Simulation summary

Task: estimate the HSE06 result for monoclinic CrSiO3 (space group C2/c).
Answer: max. abs. magnetic moment per Cr atom (within atomic spheres) 3.16 Bohr magnetons

Q: What does r2SCAN give for monoclinic Al2SrSi2O8 (space group C2/c)?
A: The frequency ω of the strongest infrared-active mode is 935 cm^-1, the infrared intensity IIR of the strongest IR-active phonon is 1553 km/mol, the total integrated IR intensity is 8492 km/mol and the wavenumber of the highest-lying longitudinal polar phonon is 1139 cm^-1.

Task: estimate the r2SCAN result for trigonal RhLa2Ge6 (space group P-3m1).
Answer: minimum Rh–Ge interatomic distance 2.54 Å and minimum La–Ge interatomic distance 3.18 Å

Task: estimate the G0W0+BSE result for scheelite-type VScO4 (space group I4_1/a) ((001) plane strained biaxially by +0.75%).
Answer: binding energy of the first direct exciton 0.786 eV, first bright exciton energy EX 3.544 eV and real part of the complex refractive index at 589 nm with excitonic effects 2.410

Q: What does r2SCAN give for orthorhombic RhCoLa2Si4 (space group Amm2)?
A: The fractional change in magnetic moment per fractional change in volume is 2.23 and the bulk modulus under hydrostatic loading is 110 GPa.

Task: estimate the HSE06 result for monoclinic CoWP2O8 (space group P2_1/m).
Answer: max. abs. magnetic moment per Co atom (within atomic spheres) 2.59 Bohr magnetons and max. abs. magnetic moment per W atom (within atomic spheres) 0.94 Bohr magnetons

Task: estimate the r2SCAN result for Ba2Pd6PtP (space group C2/m).
Answer: Fermi-level density of states g(EF) in the presence of SOC 0.43 per eV per atom

Task: estimate the r²SCAN with HSE06 band edges result for a vacancy on the Na sublattice in hexagonal NaPO3NH3 (space group P6_3) (remark: further charges may be stable).
Answer: (0/1-) acceptor level above the valence band 1.85 eV and (0/1-) acceptor level below the conduction band 5.22 eV